Calculated properties

We ran DFT-r2SCAN on Ir-193 Moessbauer spectrometry of IrCoNb [No. 194] and found that its iridium isomer shift referenced to metallic iridium is 1.07 mm/s.
When Ir-193 Moessbauer spectrometry of ZnIrNiBa [No. 160] is calculated with DFT-r2SCAN, the iridium isomer shift referenced to metallic iridium is 0.86 mm/s.
We ran DFT-r2SCAN on Ir-193 Moessbauer spectrometry of IrNi2Ta2 [No. 127] and found that its iridium isomer shift referenced to metallic iridium is 0.38 mm/s.
We ran DFT-r2SCAN on Ir-193 Moessbauer spectrometry of Ga5IrZr3 [No. 189] and found that its iridium isomer shift referenced to metallic iridium is 0.68 mm/s.
When Ir-193 Moessbauer spectrometry of BiGaIr2Nb2 [No. 122] is calculated with DFT-r2SCAN, the iridium isomer shift referenced to metallic iridium is 1.23 mm/s.
When Ir-193 Moessbauer spectrometry of Ir2La3Si4 [No. 12] is calculated with DFT-r2SCAN, the iridium isomer shift referenced to metallic iridium is 1.11 mm/s.
When Ir-193 Moessbauer spectrometry of Zn8IrNi2 [No. 12] is calculated with DFT-r2SCAN, the iridium isomer shift referenced to metallic iridium is -0.75 mm/s.
When Ir-193 Moessbauer spectrometry of Zn2Ir2Co2TaTi [No. 115] is calculated with DFT-r2SCAN, the iridium isomer shift referenced to metallic iridium is 1.08 mm/s.
We ran DFT-r2SCAN on Ir-193 Moessbauer spectrometry of Ir4MgB4 [No. 86] and found that its iridium isomer shift referenced to metallic iridium is 0.01 mm/s.
When Ir-193 Moessbauer spectrometry of IrLiNaCl6 [No. 163] is calculated with DFT-r2SCAN, the iridium isomer shift referenced to metallic iridium is -1.17 mm/s.
We ran DFT-r2SCAN on Ir-193 Moessbauer spectrometry of Ir2TcW [No. 63] and found that its iridium isomer shift referenced to metallic iridium is 0.91 mm/s.
We ran DFT-r2SCAN on the 193Ir Mössbauer spectrum of Ca2Co3Ir2B4 [Fmmm] and found that its iridium isomer shift referenced to metallic iridium is 0.34 mm/s.
When Ir-193 Moessbauer spectrometry of Al3Ir2NiZrHf2 [No. 38] is calculated with DFT-r2SCAN, the iridium isomer shift referenced to metallic iridium is 1.90 mm/s.
We ran DFT-r2SCAN on the 193Ir Mössbauer spectrum of Ca2Rh3IrAs4 [P-4m2] and found that its iridium isomer shift referenced to metallic iridium is -0.95 mm/s.
When the 193Ir Mössbauer spectrum of La2Ir2Ge [C2/c] is calculated with DFT-r2SCAN, the iridium isomer shift referenced to metallic iridium is 1.31 mm/s.
We ran r2SCAN+rVV10 on Ir-193 Moessbauer spectrometry of IrNaRbCl6 [No. 149] and found that its iridium isomer shift referenced to metallic iridium is -1.09 mm/s.
When Ir-193 Moessbauer spectrometry of IrRh4 [No. 87] is calculated with DFT-r2SCAN, the iridium isomer shift referenced to metallic iridium is 0.71 mm/s.
We ran DFT-r2SCAN on Ir-193 Moessbauer spectrometry of Al4Ir2Fe [No. 166] and found that its iridium isomer shift referenced to metallic iridium is 0.95 mm/s.
When Ir-193 Moessbauer spectrometry of IrRhNiCr [No. 25] is calculated with DFT-r2SCAN, the iridium isomer shift referenced to metallic iridium is 1.08 mm/s.
When Ir-193 Moessbauer spectrometry of Zn2IrZr3 [No. 164] is calculated with DFT-r2SCAN, the iridium isomer shift referenced to metallic iridium is 1.75 mm/s.
When Ir-193 Moessbauer spectrometry of IrLaSb [No. 62] is calculated with DFT-r2SCAN, the iridium isomer shift referenced to metallic iridium is -0.14 mm/s.
When Ir-193 Moessbauer spectrometry of Zn2AuIr [No. 65] is calculated with DFT-r2SCAN, the iridium isomer shift referenced to metallic iridium is -1.15 mm/s.
When Ir-193 Moessbauer spectrometry of Ir3CrY2 [No. 166] is calculated with DFT-r2SCAN, the iridium isomer shift referenced to metallic iridium is 1.23 mm/s.
We ran DFT-r2SCAN on Ir-193 Moessbauer spectrometry of IrRuNi2 [No. 119] and found that its iridium isomer shift referenced to metallic iridium is 1.10 mm/s.